{"compound": "Ni6MnAs", "space_group": "Fm-3m", "method": "r²SCAN", "area-weighted mean surface energy from the Wulff construction [J m-2]": 1.859, "fractional area of the dominant set of symmetry-equivalent faces on the Wulff polyhedron [%]": 54, "flatness of the equilibrium crystal shape": 1, "elongation of the Wulff shape": 1, "Wulff crystal sphericity": 0.94, "formation energy of a 5-nanometer particle [eV/atom]": 0.022}
{"compound": "C49 hafnium digermanide", "method": "r²SCAN", "area-weighted mean surface energy from the Wulff construction [J m-2]": 1.19, "fractional area of the dominant set of symmetry-equivalent faces on the Wulff polyhedron [%]": 29, "flatness of the equilibrium crystal shape": 1.22, "elongation of the Wulff shape": 1.07, "Wulff crystal sphericity": 0.94, "formation energy of a 5-nanometer particle [eV/atom]": -0.311}
{"compound": "Ir8Cs3O16", "space_group": "C2/m", "method": "r²SCAN", "area-weighted mean surface energy from the Wulff construction [J m-2]": 0.41, "fractional area of the dominant set of symmetry-equivalent faces on the Wulff polyhedron [%]": 71, "flatness of the equilibrium crystal shape": 4.75, "elongation of the Wulff shape": 1.05, "formation energy of a 5-nanometer particle [eV/atom]": -0.874}